Computed values

Within r2SCAN, Al_Hf–Al_Hf in HZO (space group Pc) (an ordered alloy) is found to have a binding energy (positive if they attract) (Al_Hf(-1) + Al_Hf(-1) → Al_Hf–Al_Hf(-2)) of 0.15 eV.

Within PBE0, Al_Hf–Sr_Hf in monoclinic hafnium oxide (remark: the host may rearrange around Al_Hf–Sr_Hf(-1); the host may rearrange around Sr_Hf(0)) is found to have a binding energy (positive if they attract) (Al_Hf(-1) + Sr_Hf(0) → Al_Hf–Sr_Hf(-1)) of 1.80 eV.

Cl_O–Fe_Ga in beta-gallium oxide (space group C2/m) was studied in r2SCAN, where its binding energy (positive if they attract) (Cl_O(+1) + Fe_Ga(0) → Cl_O–Fe_Ga(+1)) equals 0.07 eV and its binding energy (positive if they attract) (Cl_O(+1) + Fe_Ga(-1) → Cl_O–Fe_Ga(0)) equals 0.80 eV.